According to DFT (r2SCAN), CaLa₂Co in Pnma, no. 62 (remark: the magnetic order is undecided) has a magnetic moment of 0.43 μB/formula unit.
According to DFT (r2SCAN), Cu2Cd3O4Cl2 in I4/mmm has a M_tot per f.u. of 0.00 μB.
According to vdW-DF-cx, RuAsSe in Pc has a M_tot per f.u. of 0.00 μB.
According to DFT (PBE), Tl₂TiO₃ in P2₁/m, no. 11 has a total spin moment of 0.00 μB/formula unit.
At the DFT (r2SCAN) level, CoGe₇ in P4/mmm, no. 123 (remark: the magnetic order is undecided) shows a net magnetisation of 0.9 μB per formula unit.
According to DFT (r2SCAN), BaCoRuO₅ in P4₂/mmc, no. 131 has a magnetic moment of 0.00 μB per formula unit.
At the r2SCAN+U level, La₂AlVO₆ in C2/m, no. 12 shows a net magnetic moment of 0.00 μB per formula unit.
According to r2SCAN+rVV10, NbTeI3 in P2/c has a magnetic moment of 0.00 μB per formula unit.
According to DFT (r2SCAN), NdAl₂Ge₂ in P3̄m1, no. 164 (remark: 4f moments left out) has a net magnetic moment of 0.00 μB/formula unit.
According to DFT (PBE), FeCoB2 in Pmn21 has a net magnetic moment of 1.10 μB/formula unit.
According to DFT (LDA), Sr2MoCrO6 in P4/mmm (remark: not the ground state) has a total magnetic moment per formula unit of 1.94 μB.
At the optB88-vdW level, Tl2VF6 in Fm-3m (remark: another spin order may be lower) shows a magnetic moment per formula unit of 1.00 μB.
At the DFT (r2SCAN) level, Mn3CoSi4 in R3 shows a net moment of 6.26 μB/formula unit.
According to DFT (PBE), LaMn₄In₈ in I4/mmm, no. 139 (remark: another spin order may be lower) has a total magnetic moment of 10.84 μB/formula unit.
According to vdW-DF3-opt2, AsSe2 in C2 has a net moment of 0.00 μB/formula unit.
At the DFT (r2SCAN) level, Mn₂RuAg in P4/mmm, no. 123 shows a magnetic moment per formula unit of 0.00 μB.
At the r2SCAN+rVV10 level, CuAuGeSe₃ in Pca2₁, no. 29 shows a M_tot per f.u. of 0.00 μB.
At the DFT (r2SCAN) level, Ni₃BeZn₂ in P3̄m1, no. 164 (remark: the magnetic order is undecided) shows a magnetic moment of 0.49 μB per formula unit.
At the PBEsol+SOC level, EuSe₂ in P4/nmm, no. 129 shows a magnetic moment per formula unit of 6.29 μB.
At the DFT (PBE) level, BiCdS₂Cl in Pnma, no. 62 shows a M_tot per f.u. of 0.00 μB.
According to DFT (PBEsol), CoAg₂Cu₃ in P3m1, no. 156 (remark: another spin order may be lower) has a total magnetic moment per formula unit of 1.62 μB.
According to r2SCAN+rVV10, SbFeO₃ in R3c, no. 161 (remark: not the ground state) has a net moment of 5.00 μB/formula unit.
At the DFT (r2SCAN) level, RbLiPdAs2 in Cmcm shows a net magnetisation of 0.00 μB per formula unit.
At the DFT (r2SCAN) level, Ti₆Ge₅ in Ibam, no. 72 shows a magnetic moment per formula unit of 0.00 μB.